## stannite Cu2HgSiTe4 (I-42m)
MACE-MPA-0 (machine-learned potential) results
volume of the conventional unit cell: 466.0 Å³
number of atoms in the cell: 16
volume per atom: 29.12 Å³

## Ti2ZnGa (P4/mmm)
LDA results
volume of the conventional unit cell: 57.83 Å³
number of atoms in the cell: 4
volume per atom: 14.46 Å³